Simulation summary

We ran PBEsol on YSc₂InN₄ (yttrium scandium indium nitride) in I4̄m2, tetragonal and found that its unit cell volume is 197.3 Å³ and its number of formula units Z is 2.

When Au₂O₂Se in I4/mmm, tetragonal is calculated with PBEsol, the cell volume is 141.6 Å³, the number of formula units Z is 2 and the volume per atom is 14.16 Å³.

We ran MACE-MPA-0 (machine-learned potential) on the V-Cu compound VCu₂ in Cmcm, orthorhombic and found that its cell volume is 150.0 Å³ and its number of atoms in the cell is 12.

We ran rev-vdW-DF2 on GaBN₂ in Pmm2, orthorhombic and found that its unit cell volume is 91.26 Å³ and its number of formula units Z is 2.

We ran r2SCAN on VAuB (vanadium gold boride) in Cmcm, orthorhombic and found that its unit cell volume (12 atoms) is 142.6 Å³ and its volume per atom is 11.88 Å³.

When CuPt-ordered AlInP₂ in R3m, rhombohedral is calculated with GFN1-xTB (tight binding), the conventional cell volume (hexagonal axes) is 285.5 Å³ and the number of formula units Z is 3.

We ran r2SCAN+rVV10 on Na₂Ti₃Br₈ (sodium titanium bromide) in R3m, rhombohedral and found that its unit-cell volume (hexagonal axes, Z = 3) is 1022 Å³.

When LaTeSe2O in P4/nmm is calculated with PBEsol, the unit-cell volume (10 atoms) is 231.2 Å³.

When beta-triniobium octabromide is calculated with rVV10, the unit cell volume (hexagonal axes) is 1739 Å³, the number of formula units Z is 6 and the volume per atom is 26.35 Å³.

We ran HSE03 on the Au-Sn compound AuSn₂ in C2/c, monoclinic and found that its cell volume is 286.0 Å³ and its number of atoms in the cell is 12.

When Ba3Pd3Ga2SiGe6 in Fmm2 is calculated with PBEsol, the conventional cell volume is 1265 Å³ and the number of formula units Z is 4.

When InAs in Cmc21 is calculated with r2SCAN+D3(BJ), the unit-cell volume is 224.7 Å³ and the number of formula units Z is 4.

We ran r2SCAN on barium metaphosphate in Pc, monoclinic and found that its unit cell volume is 271.1 Å³ and its number of formula units Z is 2.

We ran r2SCAN+rVV10 on GePN₃ in Pna2₁, orthorhombic and found that its conventional cell volume is 235.4 Å³ and its number of formula units Z is 4.

We ran r2SCAN on Cu3ZnGe in R-3m and found that its unit-cell volume (hexagonal axes, 30 atoms) is 416.7 Å³.

When chromium aluminum carbide MAX phase is calculated with PBEsol, the unit cell volume (Z = 2) is 86.23 Å³.

We ran PBEsol on BST50 in P4/mmm, tetragonal and found that its volume of the unit cell (10 atoms) is 121.5 Å³.

When C₁₆H₁₀HgN₄O₂ in P1̄, triclinic is calculated with rVV10, the cell volume V (33 atoms) is 340.2 Å³.

We ran r2SCAN on GaMg₁₁GdSi₁₁O₃₆ in Pm, monoclinic and found that its conventional cell volume (Z = 1) is 505.2 Å³.

We ran PET-OMat-S (machine-learned potential) on the Lu-Au-Cu compound Lu₂AuCu in Pmc2₁, orthorhombic and found that its unit cell volume is 170.8 Å³ and its number of atoms in the cell is 8.

When the Pt-Co compound PtCo₃ in Pm3̄m, cubic is calculated with PET-OMat-S (machine-learned potential), the unit cell volume (Z = 1) is 48.69 Å³.

We ran r2SCAN+rVV10 on Li₃Ga₂I₆ (lithium gallium iodide) in P3̄1m, trigonal and found that its cell volume V is 766.7 Å³ and its number of atoms in the cell is 22.

When Sn₂SeS₃ in Pmc2₁, orthorhombic is calculated with PBEsol, the unit cell volume is 268.6 Å³, the number of formula units Z is 2 and the volume per atom is 22.39 Å³.

When Al4AsP3 in Pmm2 is calculated with HSE06, the conventional cell volume (8 atoms) is 168.8 Å³.